Simulation summary

| crystal | space group | method | remark | result |
|---|---|---|---|---|
| Ni3PtS6 | R32 | DFT-PBEsol | - | volume of the unit cell (hexagonal axes, Z = 6) 903.0 Å³ |
| ordered LaRuIrAs0.5P1.5 | C2 | HISS | - | volume of the unit cell 358.2 Å³; number of atoms in the cell 20; volume per atom 17.91 Å³ |
| PtTiSi | F-43m | DFT-PBEsol | - | unit-cell volume (12 atoms) 198.9 Å³; volume per atom 16.57 Å³ |
| Ca2P2O7 | C2/m | DFT-r2SCAN | - | unit cell volume (Z = 2) 287.1 Å³ |
| Ag3PO4 | I-42m | DFT-PBEsol | - | cell volume V 223.6 Å³; number of atoms in the cell 16 |
| Al4N2AsSb | Pmm2 | DFT-HSE06 | - | unit cell volume 131.4 Å³; number of atoms in the cell 8; volume per atom 16.42 Å³ |
| LiNbO3-type SnZnO3 | R3c | DFT-PBEsol | - | conventional cell volume (hexagonal axes, 30 atoms) 339.5 Å³; volume per atom 11.32 Å³ |
| SnPdNi3Ag | R3m | DFT-PBEsol | - | cell volume (hexagonal axes) 250.9 Å³; number of formula units Z 3 |
| RbCs3F4 | Im-3m | DFT-PBEsol | - | unit cell volume 355.8 Å³; number of formula units Z 2 |
| cubic Co3O4 | - | SevenNet-l3i5 (machine-learned potential) | not the ground state | unit cell volume (56 atoms) 541.2 Å³; volume per atom 9.665 Å³ |
| TlScSe2 | R-3m | DFT-PBE | - | unit cell volume (hexagonal axes, 12 atoms) 318.9 Å³ |
| CrGeAs | Pbca | DFT-PBE | - | cell volume V (Z = 8) 421.7 Å³; volume per atom 17.57 Å³ |
| C14H8Mn2N12W | P-1 | r²SCAN+rVV10 | - | unit cell volume (Z = 2) 956.1 Å³; volume per atom 12.92 Å³ |
| InHgPt | R3m | PET-MAD-S 1.6 (machine-learned potential) | doubtful | cell volume (hexagonal axes) 200.4 Å³; number of formula units Z 3 |
| C12H12Cl2N2O4S | P-1 | r²SCAN+rVV10 | - | volume of the unit cell 659.3 Å³; number of atoms in the cell 66; volume per atom 9.990 Å³ |
| Li2CN2 | I4/mmm | DFT-r2SCAN | - | cell volume V 116.9 Å³; number of atoms in the cell 10 |
| ordered HgTa0.5Nb0.5HS2 | P-6m2 | r²SCAN+rVV10 | - | unit cell volume (10 atoms) 178.0 Å³ |
| GaInBa2O5 | Cm | DFT-HSE06 | - | unit cell volume 290.7 Å³; number of formula units Z 2 |
| WC-type HfN | - | DFT (LDA) | - | unit cell volume (Z = 1) 22.81 Å³ |
| Y3CoAl3Si2 | P-62m | DFT-PBEsol | - | unit-cell volume (9 atoms) 165.0 Å³; volume per atom 18.34 Å³ |
| Al2CoMn5Ta4 | C2/m | DFT-r2SCAN | - | unit cell volume 339.6 Å³; number of atoms in the cell 24; volume per atom 14.15 Å³ |
| Ni2Ru5Si2Ge2 | P3m1 | DFT-PBEsol | - | volume of the unit cell 146.7 Å³; number of atoms in the cell 11 |
| Nb5TaS4O4 | Pm | DFT-PBE | - | volume of the unit cell 236.7 Å³; number of formula units Z 1 |
| marcasite-type RuSb2 | - | DFT-r2SCAN | - | unit-cell volume (Z = 2) 129.0 Å³ |